[r2SCAN] Cu3NbSSe3 (space group R3m): low-frequency dielectric constant = 7
[r2SCAN+U] La2MgNiO6 (space group C2/m): low-frequency dielectric constant = 23
[r2SCAN] Ag2C4N4S4Zn (space group C2/c): low-frequency dielectric constant = 5
[r2SCAN] BaO6PdSe2 (space group C2/c): low-frequency dielectric constant = 8
[r2SCAN] MgS4ScY (space group Imma): low-frequency dielectric constant = 13
[r2SCAN and r2SCAN+rVV10] Pb2PdCl6 (space group P21/c): low-frequency dielectric constant = 22
[r2SCAN] F4InLi (space group Pbcn): low-frequency dielectric constant = 8
[r2SCAN] H2SSc2Se (space group P-3m1) (remark: doubtful): low-frequency dielectric constant = 22